Computed values

PBEsol predicts that BiFeCaSrO$_{6}$ (No. 216) has a volume of the conventional unit cell of 524.3 Å³ and a number of atoms in the cell of 40.
LDA predicts that La$_{2}$Te$_{2}$S (No. 166) has a volume of the conventional unit cell (hexagonal axes, 15 atoms) of 498.3 Å³ and a volume per atom of 33.22 Å³.